Simulation summary

Compound; Symmetry; Case; Theory; Remark; Result
P21/c Pd7Se2(001) on Fm-3m Cu(100); -; -; r2SCAN+rVV10; -; "W_sep 2.67 J/m^2; shortest interfacial contact distance 2.47 Å; contact potential Vc 0.421 eV"
YZnIn5; P4/mmm; -; PET-OMAD-S (machine-learned potential); -; lowest optical phonon frequency at Γ (imaginary shown as negative) 54.10 1/cm
Mn2PtSe6; C2/m, monoclinic; -; r2SCAN+rVV10; may be too low, without LO-TO splitting; maximum phonon frequency 296 1/cm
SrNi2Si; Pmmn, orthorhombic; -; DFT-r2SCAN; -; "Sr-projected mean phonon frequency 103 1/cm; Ni-projected mean phonon frequency 192 1/cm; Si-projected mean phonon frequency 294 1/cm"
Hf2ON2; P1, triclinic; -; DFT-r2SCAN; -; "effective hole mass 8° away from the [011] direction 1.2 m_e; effective hole mass 15° away from the [110] direction 1.7 m_e; effective hole mass 14° away from the [1−11] direction 4.5 m_e"
Ti2Fe2Ir2GaAl; P-4m2, tetragonal; -; DFT-r2SCAN; -; "electron occupation of the 3d subshell per titanium atom 2.9; normalized first moment of the occupied Ti 3d projected density of states about the VBM -2.91 eV; electron occupation of the 3d subshell per iron atom 7.0; normalized first moment of the occupied Fe 3d projected density of states about the VBM -1.66 eV; electron occupation of the 5d subshell per iridium atom 8.0; normalized first moment of the occupied Ir 5d projected density of states about the VBM -3.88 eV"
α-trisilicon tetranitride; P31c, trigonal; B substitutional on N (B_{N}), Wyck. 2a, frac. coords. 0 0 0.29; DFT-HSE06; -; "(+/0) defect level above the top of the valence band 0.53 eV; (+/0) defect level below the bottom of the conduction band 5.60 eV; (0/-) defect level above the top of the valence band 4.03 eV; (0/-) defect level below the bottom of the conduction band 2.10 eV; (-/2-) defect level above the top of the valence band 4.88 eV; (-/2-) defect level below the bottom of the conduction band 1.26 eV"
MoO3 on MoSe2; -; -; HSE06 with r2SCAN's spin-orbit shift; unreliable, as it has next to no gap; "calculated bandgap of MoSe2 1.79 eV; calculated bandgap of MoO3 3.04 eV"
WZ indium monophosphide; -; -; AM05; -; lowest optical phonon frequency at Γ (imaginary shown as negative) 54.25 1/cm
chalcopyrite Ga2AsP; I-42d, tetragonal; O substitutional on P (O_{P}); r2SCAN with HSE06 band edges; -; "zero-phonon line for hole capture in charge state 0 1.07 eV; reorganization energy for hole capture by the q = 0 defect 0.15 eV; mean phonon energy of the q → q + 1 hole-capture transition with q = 0 28 meV; lower bound on the Huang–Rhys factor S for hole capture in charge state 0 5.2; classical hole capture barrier (q = 0) 1.43 eV; peak photon energy emitted if hole capture by the 0 charge state is radiative 0.92 eV"
ZrTiN2; P4/mmm, tetragonal; -; DFT-r2SCAN; -; "thermal pressure coefficient along the a axis at 300 K 6.8 MPa/K; thermal pressure slope ∂Pth/∂T along b at 300 K 6.8 MPa/K; thermal pressure coefficient along the c axis at 300 K 6.2 MPa/K"
Rb3Pa2H2O5; I4/mmm, tetragonal; -; DFT-HSE06; -; calculated energy gap for one spin direction 5.36 eV
Heusler TiRu2Sn; Fm-3m; -; SevenNet-l3i5 (machine-learned potential); -; V/N 15.7 Å^3/atom
lead(II) zirconate; R-3, rhombohedral; at a temperature of 300 K; r2SCAN+rVV10; -; "median phonon mean free path for heat conduction 41 nm; median group velocity vg of the heat carriers 2.1 km s⁻¹; median lifetime of the phonons responsible for heat conduction 16 ps"
Ca2Mg3Si4; C2/m, monoclinic; -; DFT-r2SCAN; -; elastic constant C46 2.0 GPa
C5H12AlN; P2_1/c, monoclinic; -; r2SCAN+rVV10; -; "E_hull 210 meV per atom; cohesive energy (E_coh) 4.12 eV/atom; density 1.16 g/cm^3"